At the r²SCAN level, Ti3NbN (Pm-3m) shows a mean Bader charge (Ti) of 1.05 e, a mean Bader charge (Nb) of -1.19 e and a mean Bader charge (N) of -1.97 e. At the r²SCAN level, Ti2Nb4Mo3 (P-3m1) shows a mean Bader charge (Ti) of 0.98 e, a mean Bader charge (Nb) of 0.15 e and a mean Bader charge (Mo) of -0.85 e. According to r²SCAN, orthorhombic Ca5SiO4(PO4)2 (P212121, #19) has a mean Bader charge (Ca) of 1.64 e, a mean Bader charge (Si) of 3.30 e, a mean Bader charge (P) of 3.86 e and a mean Bader charge (O) of -1.60 e. At the r²SCAN level, tetragonal ScNiC2 (P4/nmm, #129) shows a mean Bader charge (Sc) of 1.75 e, a mean Bader charge (Ni) of 0.26 e and a mean Bader charge (C) of -1.01 e. At the r²SCAN level, Hf2GeC MAX phase shows a mean Bader charge (Hf) of 1.71 e, a mean Bader charge (Ge) of -1.18 e and a mean Bader charge (C) of -2.24 e. According to r²SCAN, monoclinic LaMg3In2 (C2/m, #12) has a mean Bader charge (La) of 1.26 e, a mean Bader charge (Mg) of 1.23 e and a mean Bader charge (In) of -2.48 e. At the r²SCAN+rVV10 level, orthorhombic BaTb2S4 (Pnma, #62) shows a mean Bader charge (Ba) of 1.48 e, a mean Bader charge (Tb) of 1.97 e and a mean Bader charge (S) of -1.35 e. According to r²SCAN+rVV10, rhombohedral MgHg3Cl8 (R-3m, #166) has a mean Bader charge (Mg) of 1.74 e, a mean Bader charge (Hg) of 0.95 e and a mean Bader charge (Cl) of -0.57 e.